First-principles data

Q: What does rev-vdW-DF2 give for Rh2Ga2Sn (P-3m1)?
A: The cell volume (5 atoms) is 86.44 Å³ and the volume per atom is 17.29 Å³.

Q: What does r2SCAN meta-GGA give for AsS2Sc2Sr (P-3m1)?
A: The unit cell volume is 128.7 Å³ and the number of formula units Z is 1.

Task: estimate the DFT (PBEsol) result for AuInLaSr (F-43m).
Answer: conventional cell volume 452.6 Å³ and number of formula units Z 4

Q: What does r2SCAN meta-GGA give for PPtSr (P-6m2)?
A: The volume of the unit cell is 66.00 Å³ and the number of atoms in the cell is 3.

Task: estimate the PET-OMat-S (machine-learned potential) result for face-centered cubic Ti.
Answer: volume of the conventional unit cell (4 atoms) 68.97 Å³

Task: estimate the r2SCAN meta-GGA result for Ge3Y (Cmcm).
Answer: unit cell volume 330.8 Å³ and number of formula units Z 4

Task: estimate the HSE06+D3 result for CdCu3O12Ti4 (Im-3).
Answer: unit cell volume 392.0 Å³ and number of formula units Z 2

Task: estimate the r²SCAN+rVV10 result for RbTeTl (F-43m).
Answer: cell volume V (Z = 4) 544.4 Å³

Q: What does r2SCAN meta-GGA give for As4Ir3PtSr2 (P-4m2)?
A: The cell volume V (Z = 1) is 191.2 Å³ and the volume per atom is 19.12 Å³.

Task: estimate the r²SCAN+D3(BJ) result for NbS10Ta2V (Pm).
Answer: unit cell volume 377.0 Å³, number of formula units Z 1 and volume per atom 26.93 Å³

Task: estimate the DFT (PBE) result for NaPb (P4/mmm).
Answer: unit cell volume (Z = 1) 58.20 Å³

Q: What does MACE-MPA-0 (machine-learned potential) give for Hf2OZr (Cc)?
A: The volume of the conventional unit cell is 280.5 Å³ and the number of atoms in the cell is 16.

Task: estimate the r2SCAN meta-GGA result for Cs3CuSe4Ti (P2/c).
Answer: unit cell volume (Z = 2) 689.0 Å³

Task: estimate the PET-OMAD-S (machine-learned potential) result for Mo2N3Ti (P2/m).
Answer: unit-cell volume 116.3 Å³ and number of atoms in the cell 12

Task: estimate the SCAN result for Ag2GeS3 (Cmc21).
Answer: volume of the unit cell 532.8 Å³ and number of formula units Z 4

Q: What does DFT (PBEsol) give for Ta2NiAu (P4mm)?
A: The unit cell volume (4 atoms) is 62.64 Å³.

Q: What does DFT (PBEsol) give for Au4Li (I4/mmm)?
A: The cell volume V (Z = 2) is 161.1 Å³.

Task: estimate the r2SCAN meta-GGA result for GaPtTi (P63/mmc).
Answer: unit cell volume 91.62 Å³ and number of formula units Z 2

Task: estimate the DFT (PBEsol) result for CdO10V4 (Amm2).
Answer: unit cell volume 441.6 Å³, number of formula units Z 2 and volume per atom 14.72 Å³

Task: estimate the DFT (PBEsol) result for BaSrHfTiO6 (F-43m).
Answer: cell volume V (40 atoms) 527.3 Å³

Q: What does r2SCAN meta-GGA give for Sc2Ga3Al (P63/mmc)?
A: The unit cell volume (12 atoms) is 207.7 Å³.

Task: estimate the CHGNet 0.3.0 (machine-learned potential) result for L10 FeNi (P4/mmm).
Answer: unit cell volume 22.38 Å³ and number of formula units Z 1

Q: What does r2SCAN meta-GGA give for Ba3F12Sc2 (P4/mbm)?
A: The cell volume (34 atoms) is 502.2 Å³.

Q: What does r2SCAN meta-GGA give for Cs6OS2 (P-3m1)?
A: The unit cell volume (9 atoms) is 330.1 Å³.